According to DD-PBE0, orthorhombic BeZn₃S₂Se₂ (space group Amm2) has a computed band gap E_g of 3.31 eV. According to r2SCAN meta-GGA, HfRh4Zn2Ge (space group P4/mmm) has a computed band gap E_g of 0.00 eV. At the HSE06 hybrid DFT level, triclinic Ni₇Rh₂Pd (space group P1̄) shows a computed band gap E_g of 0.00 eV. According to HSE06 hybrid DFT, C10H10N12NiO2 (space group P21/c) has a computed band gap E_g of 3.75 eV. At the HSE06 hybrid DFT level, V3Cr (space group C2/m) shows a computed band gap E_g of 0.00 eV. At the r2SCAN meta-GGA level, monoclinic KNaAl₂Po₃Te (space group C2) shows a computed band gap E_g of 1.58 eV. At the HSE06 hybrid DFT level, monoclinic PdPtF₅ (space group C2/c) shows a computed band gap E_g of 0.00 eV. According to HSE06 hybrid DFT, trigonal CmH₂Cl (space group P3̄m1) has a computed band gap E_g of 2.63 eV.